Calculated properties

formula	space group	case	functional	remark	result
monoclinic MoTaCa2O6	P21/c, no. 14	-	r2SCAN+U	-	V/N 12.3 A^3/atom
rhombohedral AuSr2As	R-3m, no. 166	-	HSE06	-	computed bandgap energy 0.64 eV
tetragonal In5AgSe4S4	P-42m, no. 111	-	r2SCAN+rVV10	-	absolute value of the nuclear quadrupole coupling constant of sulfur 13.6 MHz; highest zero-field quadrupole resonance frequency of the S nuclei 6.85 MHz
tetragonal Al2Nb3 (310)	P4/mbm, no. 127	-	r2SCAN	-	electron work function 4.17 eV
monoclinic Cs3Sn2S2O8Cl3	C2/m, no. 12	-	r2SCAN	-	elastic stiffness constant C44 7.8 GPa; elastic stiffness constant C55 8.4 GPa; elastic stiffness constant C66 8.0 GPa; elastic stiffness constant C15 -2.8 GPa; elastic stiffness constant C25 1.2 GPa; elastic stiffness constant C35 -1.3 GPa
NbMoSn2	Pmma	-	r2SCAN	-	V/N 25.5 A^3/atom
monoclinic C6H6CuN2O4	C2/c, no. 15	-	r2SCAN+rVV10	without LO-TO splitting	maximum zone-center phonon frequency (no LO-TO splitting) 3226 cm⁻¹
Ca3CuZn	C2/m	-	r2SCAN	-	C_abs/V of a small sphere in water (400–700 nm) 48 μm²/μm³; C_abs/V of a small sphere in water (700–1350 nm) 4.0 μm²/μm³
monoclinic GaNiLa2O6	C2/m, no. 12	-	r2SCAN+U	-	shear modulus 63.2 GPa; elastic modulus 168 GPa; lateral contraction ratio ν 0.33; D_calc 7.15 g/cm³; bulk modulus (K) 164 GPa; universal anisotropy index A^U 1.6
BiBr3	P21/c	+1% uniaxial strain along [010]	r2SCAN+D3(BJ)	-	strain energy E_s 0.179 meV atom⁻¹; uniaxial stress σ (positive in tension) 0.184 GPa
Y8NiSn2	C2/m	-	r2SCAN	-	ε_1 at 633 nm -0.21; optical dielectric constant (imaginary part, 633 nm) 15
monoclinic CoAcRbO4	P21/m, no. 11	-	HSE06	-	max abs(m) in Co atomic spheres 3.02 μ_B; max abs(m) in O atomic spheres 0.41 μ_B
CdTc2O8	P-3m1	-	HSE06	-	computed bandgap energy 4.62 eV
tetragonal Cu4Ni2Y	I4/mmm, no. 139	-	r2SCAN	-	mean Y Bader volume 13.7 Å³; mean Ni Bader volume 12.8 Å³; mean Cu Bader volume 13.4 Å³
rhombohedral YBiB2O6	R-3, no. 148	-	r2SCAN+SOC	-	SOC-induced valence-band spin splitting 0.00 meV; valence-band spin-splitting coefficient α 0.00 eV Å; spin-orbit-induced spin splitting in the conduction band 0.00 meV; spin-splitting coefficient α for conduction electrons 0.00 eV Å
CaGa2As2	R-3m	-	r2SCAN+SOC	The undoped crystal's own electrons and holes change the coefficient by 10 μV/K or more up to 10¹⁹ per cm³ at 600 K and up to 10¹⁹ at 900 K, and the second set's often at heavier doping and lower temperature too. Those values hang on the gap, and on giving electrons and holes the same relaxation time. r2SCAN usually makes a gap too narrow. HSE06 gives these bands a gap of 0.38 eV	600 K conductivity-to-relaxation-time ratio (undoped) 0.68 ×10¹⁸ per Ω m s; 900 K conductivity-to-relaxation-time ratio (undoped) 2.1 ×10¹⁸ per Ω m s
Sc6CuSe2	P-62m	-	r2SCAN	-	V/N 19.9 A^3/atom
tetragonal Mn2CaSi2C	P4/mmm, no. 123	-	r2SCAN	-	D_calc 4.21 g/cm³
CsLiP2O6	Fdd2	-	r2SCAN	-	bandgap (r2SCAN, SOC not included) 6.18 eV
monoclinic NpInPb2Br8	P2/m, no. 10	-	r2SCAN+U	-	magnitude of the Np spin magnetic moment with spin-orbit coupling 3.65 μ_B; total spin moment (SOC included) 3.88 μB per formula unit
anticotunnite Li2S	-	-	r2SCAN	-	phonon free energy F_ph(50 K) 52 meV atom⁻¹; phonon free energy F_ph(100 K) 51 meV atom⁻¹; phonon free energy F_ph(200 K) 41 meV atom⁻¹; phonon free energy F_ph(298 K) 23 meV atom⁻¹; phonon free energy F_ph(600 K) -73 meV atom⁻¹; phonon free energy F_ph(1000 K) -258 meV atom⁻¹
cubic ReMgRa2O6	Fm-3m, no. 225	-	r2SCAN	-	total magnetic moment per atom 0.10 μ_B/atom
orthorhombic CaSiN2	-	substitutional La on the Ca site (La_Ca), growth environment most conducive to this defect, lattice site 8c (0.15, 0.23, 0.19)	r2SCAN with HSE06 band edges	further charges may be stable	E_form at the VBM (q = +1) -2.13 eV; E_form at the VBM (q = -1) 6.38 eV
rhombohedral PaSc3Cs3Se8	R-3m, no. 166	-	r2SCAN+rVV10	-	magnitude of the Pa spin magnetic moment with spin-orbit coupling 0.85 μ_B